First-principles data

C20H13Br2As (space group P-1, no. 2) by r2SCAN+D3(BJ) -> volume of the conventional unit cell (72 atoms) 834.4 Å³
Pb3HfTi2O9 (space group Cmmm, no. 65) by CHGNet 0.3.0 (machine-learned potential) -> volume of the conventional unit cell 398.0 Å³, number of atoms in the cell 30, volume per atom 13.27 Å³
Pt2Si (space group I4/mmm) by SevenNet-l3i5 (machine-learned potential) (remark: doubtful) -> volume of the conventional unit cell 94.65 Å³, number of formula units Z 2, volume per atom 15.78 Å³
Na2La2SbCl5 (space group I4/mmm) by r2SCAN+D3(BJ) -> volume of the conventional unit cell (Z = 2) 674.0 Å³
Mg24Zn7SnTe32 (space group P-43m, no. 215) by HSEsol -> volume of the conventional unit cell 2061 Å³, number of formula units Z 1
AgGa (space group R-3m) by HSE06 -> volume of the conventional unit cell (hexagonal axes) 104.7 Å³, number of atoms in the cell 6, volume per atom 17.45 Å³
TlGaSeTe (space group P42/mcm) by MACE-MPA-0 (machine-learned potential) -> volume of the conventional unit cell 489.5 Å³, number of atoms in the cell 16
CaPdCdGa2 (space group P4/nmm) by MACE-MPA-0 (machine-learned potential) -> volume of the conventional unit cell (Z = 2) 213.6 Å³